Crystal	Theory	Remark	Result
Cmcm ZrSi2(010) on I41/amd In2S3(001)	r2SCAN+rVV10	this method failed a lab check: work of separation	interfacial work of separation 2.03 J m⁻²
film of InTe (100) on BaMgF4 (010)	r2SCAN+rVV10	this method failed a lab check: work of separation	interfacial work of separation 0.28 J m⁻²
film of ZnAl2O4 (110) on NaI (110)	r2SCAN+rVV10	-	interfacial work of separation 0.633 J m⁻²; minimum distance across the interface d_min 2.17 Å; interfacial dipole 0.755 eV
I4/mmm La2BiO2(101) on Fm-3m ZrO2(111)	r2SCAN+rVV10	this method failed a lab check: work of separation	interfacial work of separation 1.02 J m⁻²